First-principles data

When LaY2Pt9 (R-3m) is calculated with r2SCAN (remark: metallic, and in good metals electrons carry most of the heat), the bulk over shear modulus is 2.94, the longitudinal sound speed is 4.18 km/s, the transverse sound speed is 2.02 km/s, the mean sound speed is 2.27 km/s, the Debye temperature is 255 K and the minimum lattice thermal conductivity is 0.65 W/(m K). We ran r²SCAN+U on V2F7 (C2/c) and found that its bulk over shear modulus is 1.41, its longitudinal sound speed is 4.18 km/s, its transverse sound speed is 2.52 km/s, its mean sound speed is 2.79 km/s, its Debye temperature is 342 K and its minimum lattice thermal conductivity is 0.87 W/(m K). When MgHfZrCu (P4mm) is calculated with r2SCAN (remark: metallic, and in good metals electrons carry most of the heat), the bulk over shear modulus is 1.59, the longitudinal sound speed is 4.45 km/s, the transverse sound speed is 2.60 km/s, the mean sound speed is 2.89 km/s, the Debye temperature is 318 K and the minimum lattice thermal conductivity is 0.74 W/(m K). When Sc2Ni2Ga3 (C2/m, no. 12) is calculated with r2SCAN (remark: metallic, and in good metals electrons carry most of the heat), the bulk over shear modulus is 2.07, the longitudinal sound speed is 5.53 km/s, the transverse sound speed is 3.00 km/s, the mean sound speed is 3.35 km/s, the Debye temperature is 399 K and the minimum lattice thermal conductivity is 1.0 W/(m K).